Task: estimate the DFT (r2SCAN) result for a (010) slab of Cu$_2$ZnBSe$_3$Cl (space group No. 31).
Answer: surface energy γ 0.2 J m⁻²

Task: estimate the DFT (r2SCAN) result for Pd$_4$SnSe$_8$ (space group No. 216).
Answer: modulus of rigidity 11.3 GPa, Young's modulus 31.4 GPa, negative ratio of transverse to axial strain 0.39, theoretical density 6.26 g/cm³, bulk modulus −V(∂P/∂V) 46.5 GPa and universal elastic anisotropy (A$_U$) 2.2

Q: What does r²SCAN+U+rVV10 give for chalcophanite (ZnMn$_3$O$_7$·3H$_2$O)?
A: The average on-site harmonic force constant for zinc is 135 N/m, the average on-site harmonic force constant for manganese is 484 N/m, the average on-site harmonic force constant for oxygen is 346 N/m and the average on-site harmonic force constant for hydrogen is 269 N/m.

Q: What does DFT (PBEsol) give for Ti$_2$NbAl$_5$ (space group No. 25)?
A: The atomic volume is 16 Å³/atom.

Q: What does DFT (r2SCAN) give for InAl$_3$N$_4$ (space group No. 8)?
A: The 46 component of the elastic stiffness tensor in Voigt notation is -5.1 GPa.

Q: What does DFT (r2SCAN) give for Sr3Al4Ge2 (space group P-62m)?
A: The unscreened intraband plasma energy is 3.49 eV, the minimum unscreened ħω_p over polarizations is 3.00 eV, the energy of the lowest plasmon mode is 13.34 eV, the solar energy absorption of an opaque layer is 40 %, the daylight transmittance of a 10 nm film is 20 % and the spectral width of the hyperbolic regime is 0.00 eV.

Q: What does r²SCAN+rVV10 give for Bi3PSe3 (space group P21/m)?
A: The principal component of the electric field gradient at the phosphorus site is -1.67 ×10²¹ V/m² and the EFG asymmetry (P) is 0.99.

Task: estimate the DFT (r2SCAN) result for CdGa$_4$P$_4$S (space group No. 160) (remark: signs depend on the cell's orientation).
Answer: SHG tensor component d$_{33}$ 51.7 pm/V, SHG tensor component d$_{22}$ -32.6 pm/V and SHG tensor component d$_{31}$ -23.0 pm/V

Q: What does DFT (r2SCAN) give for Cs$_2$NbOF$_5$ (space group No. 107)?
A: The hull distance is 7 meV atom⁻¹, the atomization energy per atom is 4.93 eV per atom and the theoretical density is 4.01 g/cm³.

Q: What does DFT (PBEsol) give for In3GaSbAs3 (space group R3m)?
A: The lowest zone-centre optic mode frequency (negative when imaginary) is 33.25 cm-1.

Task: estimate the DFT (r2SCAN) result for Zn$_2$SnSiP$_4$ (space group No. 82).
Answer: frequency-pressure slope of the highest phonon mode 7.3 cm-1/GPa, −∂ln ν/∂ln V for the topmost phonon mode 1.32, min. Grüneisen γ (modes ≥ 50 cm-1) -0.6 and bulk modulus 82 GPa

Q: What does r²SCAN+rVV10 with dielectric-dependent hybrid r²SCAN band edges give for CuInSe$_2$(101) (I$\bar{4}$2d) with a ZnSnP$_2$(101) (I$\bar{4}$2d) overlayer, fit 2 (remark: this method missed its lab check)?
A: The valence-band edge of the film above that of the substrate is 0.27 eV and the conduction-band edge of the film above that of the substrate is 1.27 eV.

Task: estimate the r²SCAN with HSE06 band edges result for magnesium incorporated on the lanthanum sublattice (Mg$_{\mathrm{La}}$) in SrLaGaO$_4$ (space group No. 107) (in the growth that favours it most) (remark: further charges may be stable).
Answer: formation energy with the Fermi level at midgap 1.71 eV

Task: estimate the DFT (r2SCAN) result for Sc$_2$CuAl$_3$ (space group No. 156) (on the lattice of Sc2CuGa3).
Answer: K$_0$ 103 GPa

Task: estimate the r²SCAN+rVV10 and r²SCAN result for Sr$_2$AlGeP (space group No. 11).
Answer: effective longitudinal optical phonon frequency 24 meV

Q: What does DFT-LDA give for Ge$_2$As$_2$Te$_5$ (space group No. 164) (-2.25% uniaxial strain along [11-20], other dimensions held)?
A: The lowest zone-centre optic mode frequency (negative when imaginary) is -47.95 cm-1.